Computed values

KZr$_2$Te$_4$ (R$\bar{3}$m, #166) / r²SCAN+rVV10 / barrier to sliding: 3.20 meV/Å² / barrier to sliding, at the harder gap if there are two: 3.20 meV/Å²
dithallium sulfide (R3m, #160) / vdW-DF-cx / barrier to sliding: 1.93 meV/Å² / barrier to sliding, at the harder gap if there are two: 1.93 meV/Å²
Ge$_2$Te$_3$ (P$\bar{3}$, #147) / r²SCAN+rVV10 / barrier to sliding: 5.46 meV/Å² / barrier to sliding, at the harder gap if there are two: 5.46 meV/Å²